{"compound": "tetragonal LaCu2Sn2", "space_group": "P4/nmm, tetragonal", "method": "DFT-r2SCAN", "imaginary part of the dielectric constant due to interband transitions at 3 eV": 14, "imaginary part of the dielectric constant due to interband transitions at 5 eV": 8.3}
{"compound": "tetragonal La2Au4Al3Si", "space_group": "P-4m2, tetragonal", "method": "DFT-r2SCAN", "imaginary part of the dielectric constant due to interband transitions at 3 eV": 8.5, "imaginary part of the dielectric constant due to interband transitions at 5 eV": 7.6}
{"compound": "LaPdO3", "space_group": "Pnma", "method": "DFT-r2SCAN", "imaginary part of the dielectric constant due to interband transitions at 3 eV": 4.8, "imaginary part of the dielectric constant due to interband transitions at 5 eV": 2.4}
{"compound": "ScAu8Zn2", "space_group": "C2/m", "method": "DFT-r2SCAN", "imaginary part of the dielectric constant due to interband transitions at 0.5 eV": 78, "imaginary part of the dielectric constant due to interband transitions at 0.75 eV": 46, "imaginary part of the dielectric constant due to interband transitions at 1 eV": 48, "imaginary part of the dielectric constant due to interband transitions at 1.25 eV": 45, "imaginary part of the dielectric constant due to interband transitions at 1.5 eV": 41, "imaginary part of the dielectric constant due to interband transitions at 2 eV": 22}
{"compound": "hexagonal Sc2AsTe", "space_group": "P63/mmc, hexagonal", "method": "DFT-r2SCAN", "imaginary part of the dielectric constant due to interband transitions at 0.5 eV": 0.13, "imaginary part of the dielectric constant due to interband transitions at 0.75 eV": 3.4, "imaginary part of the dielectric constant due to interband transitions at 1 eV": 7.0, "imaginary part of the dielectric constant due to interband transitions at 1.25 eV": 9.2, "imaginary part of the dielectric constant due to interband transitions at 1.5 eV": 15, "imaginary part of the dielectric constant due to interband transitions at 2 eV": 9.8}
{"compound": "cubic Ni2PdSn", "space_group": "Fm-3m, cubic", "method": "DFT-r2SCAN", "imaginary part of the dielectric constant due to interband transitions at 0.5 eV": 18, "imaginary part of the dielectric constant due to interband transitions at 0.75 eV": 19, "imaginary part of the dielectric constant due to interband transitions at 1 eV": 18, "imaginary part of the dielectric constant due to interband transitions at 1.25 eV": 17, "imaginary part of the dielectric constant due to interband transitions at 1.5 eV": 17, "imaginary part of the dielectric constant due to interband transitions at 2 eV": 13}
{"compound": "MgMoRh2", "space_group": "P4/mmm", "method": "DFT-r2SCAN", "imaginary part of the dielectric constant due to interband transitions at 3 eV": 18, "imaginary part of the dielectric constant due to interband transitions at 5 eV": 7.7}
{"compound": "SrScAu2", "space_group": "Fm-3m", "method": "DFT-r2SCAN", "imaginary part of the dielectric constant due to interband transitions at 3 eV": 7.6, "imaginary part of the dielectric constant due to interband transitions at 5 eV": 7.1}
{"compound": "Ta5CrFe4", "space_group": "P4/mmm", "method": "DFT-r2SCAN", "imaginary part of the dielectric constant due to interband transitions at 0.5 eV": 72, "imaginary part of the dielectric constant due to interband transitions at 0.75 eV": 33, "imaginary part of the dielectric constant due to interband transitions at 1 eV": 28, "imaginary part of the dielectric constant due to interband transitions at 1.25 eV": 31, "imaginary part of the dielectric constant due to interband transitions at 1.5 eV": 29, "imaginary part of the dielectric constant due to interband transitions at 2 eV": 28}
{"compound": "TaNiRhIr", "space_group": "Pmmm", "method": "DFT-r2SCAN", "imaginary part of the dielectric constant due to interband transitions at 3 eV": 28, "imaginary part of the dielectric constant due to interband transitions at 5 eV": 10}
{"compound": "orthorhombic TiCuGaAl", "space_group": "Pmmm, orthorhombic", "method": "DFT-r2SCAN", "imaginary part of the dielectric constant due to interband transitions at 3 eV": 12, "imaginary part of the dielectric constant due to interband transitions at 5 eV": 14}
{"compound": "tetragonal SrRu2As2", "space_group": "I4/mmm, tetragonal", "method": "DFT-r2SCAN", "imaginary part of the dielectric constant due to interband transitions at 3 eV": 11, "imaginary part of the dielectric constant due to interband transitions at 5 eV": 6.9}
{"compound": "cubic Ca12Ag6Sn", "space_group": "Im-3, cubic", "method": "DFT-r2SCAN", "imaginary part of the dielectric constant due to interband transitions at 3 eV": 4.3, "imaginary part of the dielectric constant due to interband transitions at 5 eV": 2.8}
{"compound": "trigonal Co3Be2Ge", "space_group": "P-3m1, trigonal", "method": "DFT-r2SCAN", "imaginary part of the dielectric constant due to interband transitions at 3 eV": 12, "imaginary part of the dielectric constant due to interband transitions at 5 eV": 5.0}
{"compound": "Ba3AsBr2", "space_group": "Immm", "method": "r²SCAN+rVV10", "imaginary part of the dielectric constant due to interband transitions at 0.5 eV": 2.5, "imaginary part of the dielectric constant due to interband transitions at 0.75 eV": 0.93, "imaginary part of the dielectric constant due to interband transitions at 1 eV": 0.42, "imaginary part of the dielectric constant due to interband transitions at 1.25 eV": 0.49, "imaginary part of the dielectric constant due to interband transitions at 1.5 eV": 0.40, "imaginary part of the dielectric constant due to interband transitions at 2 eV": 1.3}
{"compound": "tetragonal BaMgCuAs2", "space_group": "I-4m2, tetragonal", "method": "DFT-r2SCAN", "imaginary part of the dielectric constant due to interband transitions at 3 eV": 7.8, "imaginary part of the dielectric constant due to interband transitions at 5 eV": 10}